Simulation summary

tetragonal RuIrAu2 (I-4m2, No. 119) was studied in SevenNet-0 (machine-learned potential), where its lowest optical-branch frequency at the BZ center (negative for an imaginary mode) equals -80.68 cm^-1.

Within DFT-r2SCAN, tetragonal Ta4Ru5Zn (P4/mmm, No. 123) is found to have a σ_abs/V for a small spherical nanoparticle in water at λ = 400–700 nm of 7.5 μm²/μm³ and a σ_abs/V for a small spherical nanoparticle in water at λ = 700–1350 nm of 5.0 μm²/μm³.

tetragonal Cs2SrMnI2Br4 (I4/mmm, No. 139) was studied in MACE-MPA-0 (machine-learned potential), where its Γ-point frequency of the computational cell's topmost phonon branch equals 159.2 cm^-1.

the MoSi2(101)/Cu3VS4(110) interface was studied in r²SCAN+rVV10, where its shortest interfacial contact distance equals 2.23 angstrom and its interface dipole Δ equals 1.08 eV.